First-principles data

1. WTaB₂ (111) (space group #59): r2SCAN meta-GGA r2SCAN molecular adsorption energy of N₂ -1.18 eV